Calculated properties

crystal; symmetry; theory; remark; cell volume V (16 atoms) [Å³]
MoO3; #9; N12; doubtful; 224.1